At the r²SCAN+rVV10 level, rhombohedral BaPb2(CO3)2F2 [R-3m] shows a Ba phonon band center of 85 cm-1, a Pb phonon band center of 83 cm-1, a C phonon band center of 996 cm-1, an O phonon band center of 487 cm-1 and a F phonon band center of 213 cm-1. At the DFT (r2SCAN) level, trigonal MgIrF6 [P312] shows a Mg phonon band center of 315 cm-1, an Ir phonon band center of 195 cm-1 and a F phonon band center of 319 cm-1. At the DFT (r2SCAN) level, monoclinic Li2C2O4 [P2_1/c] shows a Li phonon band center of 357 cm-1, a C phonon band center of 979 cm-1 and an O phonon band center of 505 cm-1. According to DFT (r2SCAN), monoclinic Ba3YPtRuO9 [C2/m] has a Ba phonon band center of 89 cm-1, an Y phonon band center of 212 cm-1, a Pt phonon band center of 196 cm-1, a Ru phonon band center of 266 cm-1 and an O phonon band center of 392 cm-1. At the r²SCAN+U level, tetragonal MnCr2F8 [I-42m] shows a Mn phonon band center of 182 cm-1, a Cr phonon band center of 335 cm-1 and a F phonon band center of 320 cm-1. At the DFT (r2SCAN) level, tetragonal BaAl4As2O12 [I4/m] shows a Ba phonon band center of 98 cm-1, an Al phonon band center of 436 cm-1, an As phonon band center of 330 cm-1 and an O phonon band center of 527 cm-1. According to r²SCAN+rVV10, monoclinic Sc2VTe4 [Cm] has a centroid of the phonon DOS of 141 cm-1, a Debye temperature ΘD based on the mean phonon frequency ⟨ω⟩ of 270 K, a largest phonon DOS gap of 26 cm-1, a vibrational energy at 0 K of 26.2 meV/atom and a heat capacity per unit mass at constant volume and 298 K of 0.256 J g⁻¹ K⁻¹. At the r²SCAN+rVV10 level, zinc-blende HgSe [F-43m] shows a centroid of the phonon DOS of 101 cm-1, a Debye temperature ΘD based on the mean phonon frequency ⟨ω⟩ of 193 K, a largest phonon DOS gap of 24 cm-1, a vibrational energy at 0 K of 18.7 meV/atom and a heat capacity per unit mass at constant volume and 298 K of 0.174 J g⁻¹ K⁻¹. When it is measured, the Debye temperature is 151 K (zincblende, from elastic constants, low-temperature limit).